First-principles data

| crystal | space group | method | remark | result |
|---|---|---|---|---|
| YSbSe3 | Immm | PBE | - | volume of the conventional unit cell 550.5 Å³; number of atoms in the cell 20 |
| CdHg4S2Se3 | Imm2 | AM05 | - | unit cell volume 556.4 Å³; number of formula units Z 2 |
| Sr2HfNbO6 | P4/mmm | PBEsol | - | volume of the conventional unit cell (10 atoms) 133.9 Å³; volume per atom 13.39 Å³ |
| KN3 | P4/mmm | r2SCAN | - | cell volume 68.53 Å³; number of atoms in the cell 4 |
| La2IrCu3 | R-3m | r2SCAN | - | cell volume V (hexagonal axes, Z = 3) 327.8 Å³ |
| Ta2Os | P-3m1 | PBEsol | - | cell volume V (3 atoms) 48.67 Å³ |
| ReZr2S2Se4 | P3m1 | rev-vdW-DF2 | - | cell volume 208.6 Å³; number of atoms in the cell 9 |
| Sr2AgZn | Pm | PBEsol | - | volume of the conventional unit cell (Z = 1) 120.8 Å³ |
| CSi2 | P3m1 | GFN1-xTB (tight binding) | - | unit-cell volume 86.00 Å³; number of formula units Z 2 |
| PbSnCl6 | C2 | PBE+D3(BJ) | - | cell volume 499.8 Å³; number of atoms in the cell 16; volume per atom 31.24 Å³ |
| B6NP4As | P3m1 | GFN1-xTB (tight binding) | - | unit cell volume (12 atoms) 134.2 Å³; volume per atom 11.18 Å³ |
| Ag24(CO4)(AsO4)6(SO4) | R3 | HSE06 | - | cell volume V (hexagonal axes) 2794 Å³; number of formula units Z 3; volume per atom 14.55 Å³ |
| rock-salt MgSe | - | PBEsol | - | unit cell volume 161.7 Å³; number of atoms in the cell 8 |
| NaBa3Ta2O9 | P-3m1 | r2SCAN | - | unit-cell volume 219.0 Å³; number of atoms in the cell 15; volume per atom 14.60 Å³ |
| SrMg3SnN4 | Cm | LAK | - | unit-cell volume 257.2 Å³; number of formula units Z 2 |
| La3SnO2 | I4/mmm | r2SCAN | - | volume of the conventional unit cell 285.0 Å³; number of formula units Z 2; volume per atom 23.75 Å³ |
| Sc2InAl2N5 | R3m | r²SCAN+D3(BJ) | - | cell volume V (hexagonal axes) 308.2 Å³; number of formula units Z 3 |
| BaLuCuFeO5 | P4mm | MACE-MPA-0 (machine-learned potential) | not the ground state | volume of the conventional unit cell 121.3 Å³; number of atoms in the cell 9 |
| Ni3Ir2Zn4GeSb | Cmmm | r2SCAN | - | unit cell volume 640.2 Å³; number of atoms in the cell 44 |
| NaLi3CoTeO6 | C2 | r²SCAN+U | - | unit cell volume (24 atoms) 238.3 Å³ |
| SrNi2F6 | I-42m | r2SCAN | - | volume of the conventional unit cell (Z = 2) 239.2 Å³ |
| CaAl2Ge2O8 | P-3 | r2SCAN | - | unit cell volume (13 atoms) 177.7 Å³ |
| LiBe3AlC2H2 | P6_3mc | r2SCAN | - | unit cell volume 157.7 Å³; number of atoms in the cell 18 |
| Nb4InB2P | P-6m2 | PET-OMAD-S (machine-learned potential) | - | volume of the conventional unit cell 120.7 Å³; number of atoms in the cell 8; volume per atom 15.09 Å³ |
| Ti4MoCo3 | P4/mmm | PBEsol | - | unit cell volume (Z = 1) 106.3 Å³ |
| AgCuIn2Bi2 | F222 | vdW-DF-C09 | - | unit cell volume (24 atoms) 565.3 Å³ |
| BaFe2ZrO6 | P4/mmm | rigid-ion Morse (force field) | - | unit cell volume 115.3 Å³; number of formula units Z 1; volume per atom 11.53 Å³ |
| Nb5P3 | I4/mcm | PBEsol | - | cell volume (Z = 4) 478.1 Å³ |
| CsLiSeO4 | F-43m | PBEsol | - | cell volume V 540.3 Å³; number of atoms in the cell 28; volume per atom 19.30 Å³ |
| HfNb3Mn8 | Cm | r2SCAN | - | conventional cell volume 359.3 Å³; number of formula units Z 2; volume per atom 14.97 Å³ |
| chalcopyrite BeSiN2 | - | SevenNet-0 (machine-learned potential) | - | unit cell volume (Z = 4) 135.3 Å³; volume per atom 8.459 Å³ |
| MnCo | P4/mmm | PBE | - | volume of the conventional unit cell 22.04 Å³; number of atoms in the cell 2 |